## MoO₆Sc₂ (space group P2₁2₁2₁)
r2SCAN meta-GGA results
magnetic moment: 0.00 μB per formula unit

## Co₂SnZn (space group I4/mmm)
r2SCAN meta-GGA results
remark: another spin order may be lower
net moment: 1.25 μB/formula unit

## FeNb₂S₅Te (space group Cm)
rVV10 results
remark: another spin order may be lower
total spin moment per formula unit: 2.16 μB

## SrHI (space group P4/nmm)
r2SCAN meta-GGA results
total magnetic moment per formula unit: 0.00 μB

## hexagonal hafnium diboride
r2SCAN meta-GGA results
magnetic moment per formula unit: 0.00 μB

## Cl₄HgMn (space group R-3m)
r2SCAN+rVV10 results
net moment: 5.00 μB/formula unit

## B₂Co₅GaZr₂ (space group P4/mbm)
r2SCAN meta-GGA results
magnetic moment: 0.00 μB per formula unit

## Co₃Fe₂Ni₆Pt (space group Pm)
DFT (PBEsol) results
remark: another spin order may be lower
net magnetic moment: 14.18 μB/formula unit

## Ca2InRuO6 (space group C2/m)
r2SCAN meta-GGA results
magnetic moment: 0.00 μB per formula unit

## Fe₂₈Ga₅Te₈ (space group P4/m)
r2SCAN meta-GGA results
net magnetic moment: 77.07 μB per formula unit

## LaMgPd₂ (space group Fm-3m)
r2SCAN+rVV10 results
total magnetic moment: 0.00 μB per formula unit

## PtSb₂Ti₅ (space group I4/mcm)
r2SCAN meta-GGA results
magnetic moment: 1.83 μB per formula unit